compound & symmetry & method & volume of the conventional unit cell (hexagonal axes, Z = 3) [Å³] \\
\hline
rhombohedral Al7As2Sb5 & R3m, #160 & MACE-MPA-0+D3(BJ) (machine-learned potential) & 1133 \\